First-principles data

Nb<sub>2</sub>SiSb<sub>3</sub> [P-4m2, tetragonal] / PBEsol+DMFT / Sommerfeld coefficient γ: 4.908 mJ/(mol K²)
RhBaGe<sub>3</sub> [I4mm, tetragonal], (100) surface, film thickness 4.5 Å / PBEsol+DMFT / Sommerfeld coefficient γ: 11.070 mJ/(mol K²)